DFT results

Calculations on chalcopyrite CuGaSe2 [I-42d] with r²SCAN yield a volume of the conventional unit cell (Z = 4) of 348.8 Å³.
Calculations on pyrochlore Lu<sub>2</sub>Mn<sub>2</sub>O<sub>7</sub> with HSE yield a volume of the conventional unit cell of 939.0 Å³ and a number of atoms in the cell of 88.
With r²SCAN, we obtain for Ga<sub>2</sub>Mg<sub>2</sub>O<sub>3</sub> [Pm, #6] a volume of the conventional unit cell (70 atoms) of 795.9 Å³ and a volume per atom of 11.37 Å³.
Calculations on AuCu<sub>4</sub>Ho [F-43m, #216] with r²SCAN yield a volume of the conventional unit cell of 348.2 Å³ and a number of formula units Z of 4.
Calculations on Ru3Ni3Ge2Si2 [Cm] with PET-OMat-S (machine-learned potential) yield a volume of the conventional unit cell (Z = 2) of 281.3 Å³.
With HISS, we obtain for Ga<sub>2</sub>IrRu [Fm-3m, #225] a volume of the conventional unit cell of 213.3 Å³ and a number of atoms in the cell of 16.
With optPBE-vdW, we obtain for Fe<sub>5</sub>Hf [F-43m, #216] a volume of the conventional unit cell of 315.4 Å³ and a number of formula units Z of 4.
With PET-MAD-S 1.6+D3(BJ) (machine-learned potential), we obtain for FrHgNaS<sub>2</sub> [I-4m2, #119] a volume of the conventional unit cell (Z = 2) of 287.6 Å³ and a volume per atom of 28.76 Å³.
With r²SCAN, we obtain for Cr<sub>2</sub>V [Fd-3m, #227] a volume of the conventional unit cell (Z = 8) of 294.0 Å³.
Calculations on AgSe<sub>2</sub>Y [P-42<sub>1</sub>m, #113] with r2SCAN+D3(BJ) yield a volume of the conventional unit cell of 192.8 Å³, a number of atoms in the cell of 8 and a volume per atom of 24.10 Å³.
With r²SCAN, we obtain for FeO<sub>16</sub>SbTi<sub>6</sub> [C2/m, #12] a volume of the conventional unit cell of 507.4 Å³ and a number of formula units Z of 2.
Calculations on SrPbSn2O6 [P4/mmm] with GGA-PBEsol yield a volume of the conventional unit cell of 134.8 Å³, a number of atoms in the cell of 10 and a volume per atom of 13.48 Å³.
Calculations on WRuIr2O8 [Cmmm] with GGA-PBE yield a volume of the conventional unit cell of 267.3 Å³ and a number of atoms in the cell of 24.
Calculations on Pb5Mn3Cl16 [Cm] with r2SCAN+U+rVV10 yield a volume of the conventional unit cell (48 atoms) of 1401 Å³ and a volume per atom of 29.19 Å³.
With revTPSS, we obtain for B<sub>4</sub>Fe<sub>7</sub>Mn [Cmm2, #35] a volume of the conventional unit cell (24 atoms) of 210.8 Å³.
Calculations on Al<sub>7</sub>N<sub>5</sub>P<sub>2</sub> [R3m, #160] with PET-OMat-S (machine-learned potential) yield a volume of the conventional unit cell (hexagonal axes, Z = 3) of 544.0 Å³ and a volume per atom of 12.95 Å³.